Calculated properties

Compound, Symmetry, Theory, Result
La2GaSi2, Immm, GGA-PBEsol, conventional cell volume 226.5 Å³; number of formula units Z 2; volume per atom 22.65 Å³
Mn3Co6Sn2As, Cmcm, r²SCAN, unit cell volume (48 atoms) 618.7 Å³
Au3Ag, I4/mmm, WC, conventional cell volume (8 atoms) 136.0 Å³
Sc3Sb, Pm-3n, r²SCAN, conventional cell volume (8 atoms) 182.3 Å³; volume per atom 22.79 Å³
BaAsO3, R3m, HSE06, unit cell volume (hexagonal axes) 528.6 Å³; number of atoms in the cell 30
WNbO4, Cmmm, LDA, unit cell volume 135.4 Å³; number of atoms in the cell 12
Cu12Cd6Ge5PoTe24, C2, HSEsol, unit cell volume (96 atoms) 2726 Å³; volume per atom 28.40 Å³
MoP, I41md, CHGNet 0.3.0 (machine-learned potential), volume of the unit cell (Z = 4) 116.5 Å³
Ag2ZnSnS3, P1, r2SCAN+rVV10, volume of the unit cell (28 atoms) 587.4 Å³
wurtzite AlSb, -, PET-OMAD-S (machine-learned potential), volume of the conventional unit cell 116.5 Å³; number of atoms in the cell 4
LaRuRhAs2, I-4m2, PET-MAD-S 1.6 (machine-learned potential), unit cell volume (Z = 2) 192.1 Å³
ZrTiZn, P4/mmm, GGA-PBEsol, volume of the unit cell (Z = 2) 106.1 Å³; volume per atom 17.68 Å³